Simulation summary

Crystal, Symmetry, Theory, Result
Ti2TaW2Mo4, C2/m, EAM (force field), cell volume V 292.8 Å³; number of atoms in the cell 18; volume per atom 16.27 Å³
Cs4KLiGa2F12, R-3m, r2SCAN, volume of the unit cell (hexagonal axes) 1054 Å³; number of formula units Z 3; volume per atom 17.56 Å³